Simulation summary

| formula | symmetry | system | method | longest B bond length in the first coordination shell [angstrom] | out-of-plane strain normal to (001) [%] |
|---|---|---|---|---|---|
| Mo2CoB2 | Immm, no. 71 | +0.5% biaxial strain in the (001) plane | r2SCAN | 2.077 | -0.325 |